Simulation summary

BaLa₂SnO₆ (R3, No. 146) was studied in HSE06+BSE (remark: doubtful), where its binding energy of the lowest direct exciton equals 0.487 eV and its refractive index at 589 nm with excitons equals 2.072.